defect chalcopyrite cadmium indium selenide; r2SCAN+rVV10; unit cell volume (Z = 2) 400.0 Å³
hexagonal tungstic oxide (#191); r²SCAN; unit cell volume (12 atoms) 180.8 Å³
A15 Nb3Ga; r²SCAN; unit cell volume 137.7 Å³; number of formula units Z 2; volume per atom 17.21 Å³
monoclinic bismuth aluminum sulfide (Bi3AlS6) (#11); r2SCAN+rVV10; unit cell volume (Z = 2) 486.4 Å³
cubic radium oxide (RaO) (#225); r²SCAN; unit cell volume (Z = 4) 188.2 Å³; volume per atom 23.53 Å³
Na2ZrTeO6 (P21/c); HSE; unit cell volume (20 atoms) 237.4 Å³
CdBe5S4Te2 (P3m1); SevenNet-0 (machine-learned potential); unit cell volume (12 atoms) 227.8 Å³
orthorhombic HfIrZn intermetallic (#63); r²SCAN; unit cell volume 200.6 Å³; number of atoms in the cell 12; volume per atom 16.72 Å³
ScRh4 (I4/m); PET-MAD-S 1.6 (machine-learned potential); unit cell volume (Z = 2) 147.2 Å³
hexagonal NbSiC2 (#186); SevenNet-l3i5 (machine-learned potential); unit cell volume 99.33 Å³; number of formula units Z 2
orthorhombic samarium orthochromite (SmCrO3) (#62); revTPSS; unit cell volume (Z = 4) 225.4 Å³
calcite-type ferrous carbonate; PBEsol, at 300 K with vibrations, on the crystal relaxed again in that; unit cell volume (hexagonal axes, Z = 6) 285.9 Å³
tetragonal scandium orthotantalate (ScTaO4) (#115); PW91; unit cell volume (6 atoms) 64.83 Å³
tetragonal Sr4Sb2O (#107); LC-ωPBE; unit cell volume 422.3 Å³; number of formula units Z 2
Al5Cu4Ni (C2/m); GGA-PBE; unit cell volume (20 atoms) 277.0 Å³
Mg3AlB8 (P6/mmm); SG4; unit cell volume (Z = 1) 109.7 Å³; volume per atom 9.144 Å³
monoclinic palladium silver gold oxide (Pd3Ag2AuO6) (#10); rMS-RPBEl; unit cell volume 168.5 Å³; number of atoms in the cell 12
rhombohedral sodium scandium sulfide (NaScS2) (#166); r²SCAN; unit cell volume (hexagonal axes) 241.2 Å³; number of atoms in the cell 12; volume per atom 20.10 Å³
monoclinic Ni2GeSi (#11); RPBE; unit cell volume 106.4 Å³; number of formula units Z 2; volume per atom 13.30 Å³
trigonal AuCuIn2 intermetallic (#164); DFT-LDA; unit cell volume 77.28 Å³; number of formula units Z 1
tetragonal W2RhCu intermetallic (#139); vdW-DF-cx; unit cell volume 112.8 Å³; number of formula units Z 2
Pt3Cu4Zn (Immm); r²SCAN; unit cell volume (16 atoms) 210.7 Å³; volume per atom 13.17 Å³
orthorhombic cadmium zinc oxide (CdZnO2) (#26); SevenNet-l3i5 (machine-learned potential); unit cell volume (8 atoms) 116.8 Å³; volume per atom 14.60 Å³
Na2CdGe2S6 (Cc); HSEsol; unit cell volume (Z = 4) 1049 Å³; volume per atom 23.84 Å³
trigonal lithium molybdenum selenide (LiMo3Se3) (#147); r²SCAN; unit cell volume (Z = 2) 296.9 Å³
hexagonal Cd2Bi intermetallic (#194); PET-OMAD-S (machine-learned potential); unit cell volume (Z = 2) 150.1 Å³
orthorhombic hafnium niobium tungsten carbide (HfNbW2C4) (#65); optB88-vdW; unit cell volume (Z = 2) 178.2 Å³
trigonal GaBAsSb (#156); GGA-PBEsol; unit cell volume (4 atoms) 79.56 Å³
triclinic C6H3ClF5N (#2); r2SCAN+rVV10; unit cell volume (32 atoms) 382.7 Å³
PtCu3 (Cmmm); DFT-LDA; unit cell volume (Z = 2) 96.52 Å³
triclinic NiMn2SbO6 (#1); r2SCAN+rVV10; unit cell volume (10 atoms) 107.4 Å³; volume per atom 10.74 Å³
monoclinic lithium rhenium chloride (LiReCl6) (#12); r2SCAN+rVV10; unit cell volume (16 atoms) 381.0 Å³; volume per atom 23.81 Å³